Formula & Space group & Method & Result \\
\hline
SrCaZnBiAs & Ima2, No. 46 & HSE & conventional cell volume 579.4 Å³; number of formula units Z 4; volume per atom 28.97 Å³ \\
Sn$_3$Si$_4$C$_3$ & R3m, No. 160 & GGA-PBEsol & conventional cell volume (hexagonal axes) 526.5 Å³; number of formula units Z 3 \\
HgAsP & R3, No. 146 & r2SCAN+rVV10 & conventional cell volume (hexagonal axes, Z = 9) 712.5 Å³ \\
FeB-type HfB & - & r²SCAN & conventional cell volume 102.9 Å³; number of atoms in the cell 8 \\
Lu$_2$AlNbO$_7$ & Cm, No. 8 & MACE-MPA-0 (machine-learned potential) & conventional cell volume (Z = 2) 316.6 Å³ \\
ZrTiN$_2$ & R-3m, No. 166 & GGA-PBE & conventional cell volume (hexagonal axes) 130.6 Å³; number of formula units Z 3 \\
ScPbIO6 & P312 & MS-B86bl & conventional cell volume 136.8 Å³; number of atoms in the cell 9; volume per atom 15.20 Å³ \\
Ca$_4$Al$_6$O$_{13}$ & I-43m, No. 217 & r2SCAN+U & conventional cell volume (Z = 2) 680.3 Å³; volume per atom 14.79 Å³ \\
Pb$_2$CGe & R3m, No. 160 & r²SCAN & conventional cell volume (hexagonal axes, 12 atoms) 302.4 Å³; volume per atom 25.20 Å³ \\
MgIrZn & Amm2, No. 38 & GGA-PBEsol & conventional cell volume 173.7 Å³; number of atoms in the cell 12 \\
Pt6AgAu & P4/mmm & r²SCAN & conventional cell volume (Z = 1) 125.9 Å³ \\
Hg$_2$I$_4$BrCl & P1, No. 1 & r2SCAN+D3(BJ) & conventional cell volume 301.2 Å³; number of formula units Z 1; volume per atom 37.65 Å³ \\
WP & I41md & GGA-PBE & conventional cell volume (8 atoms) 117.5 Å³ \\
BSb & R-3m, No. 166 & PET-OMat-S (machine-learned potential) & conventional cell volume (hexagonal axes) 226.1 Å³; number of atoms in the cell 12 \\
La3PdN & Pnma & r²SCAN & conventional cell volume 498.4 Å³; number of formula units Z 4 \\
rock-salt RbH & Fm-3m, No. 225 & r²SCAN & conventional cell volume (8 atoms) 215.8 Å³ \\
TiAgAu$_2$P$_5$ & Pmmm, No. 47 & r2SCAN+rVV10 & conventional cell volume 166.1 Å³; number of atoms in the cell 9; volume per atom 18.46 Å³ \\
B1 ScSb & - & MACE-MPA-0 (machine-learned potential) & conventional cell volume 204.5 Å³; number of formula units Z 4; volume per atom 25.56 Å³ \\
CaAl$_2$O$_4$ & P2$_1$/c, No. 14 & r²SCAN & conventional cell volume 698.9 Å³; number of formula units Z 8; volume per atom 12.48 Å³ \\
Cs$_2$Sn$_2$O$_3$ & I2$_1$3, No. 199 & r²SCAN & conventional cell volume 734.7 Å³; number of formula units Z 4 \\
Rb$_2$Pt$_3$S$_4$ & Fmmm, No. 69 & r2SCAN+rVV10 & conventional cell volume (Z = 4) 878.8 Å³ \\
La2ZnZrO6 & R-3 & MACE-MPA-0 (machine-learned potential) & conventional cell volume (hexagonal axes) 412.5 Å³; number of atoms in the cell 30; volume per atom 13.75 Å³ \\
Pb$_4$SeTe$_3$ & Cmmm, No. 65 & HSE & conventional cell volume 532.4 Å³; number of formula units Z 2 \\
KWSbO$_6$ & Ima2, No. 46 & r²SCAN & conventional cell volume 547.6 Å³; number of atoms in the cell 36 \\
Tl$_2$CdSnSe$_4$ & I-42m, No. 121 & AM05 & conventional cell volume (16 atoms) 447.2 Å³ \\
Sr8Bi5Cl & I-4 & r2SCAN+rVV10 & conventional cell volume (Z = 2) 1016 Å³ \\
BaLa$_3$Sb$_3$ & R3c, No. 161 & r2SCAN+rVV10 & conventional cell volume (hexagonal axes) 1431 Å³; number of formula units Z 6 \\
ScIn$_3$Te$_6$ & R3, No. 146 & SevenNet-l3i5 (machine-learned potential) & conventional cell volume (hexagonal axes) 999.3 Å³; number of formula units Z 3 \\
CsKNiF$_6$ & F-43m, No. 216 & LDA & conventional cell volume (Z = 4) 565.5 Å³ \\
Au$_3$CuGa$_2$ & Pmmn, No. 59 & r²SCAN & conventional cell volume (12 atoms) 196.2 Å³; volume per atom 16.35 Å³ \\
Sr3Cr2W2O12 & Pn-3m & r2SCAN+U & conventional cell volume (Z = 2) 468.9 Å³ \\
HfZrTaNb$_2$N$_5$ & Imm2, No. 44 & GGA-PBE & conventional cell volume (Z = 2) 224.7 Å³ \\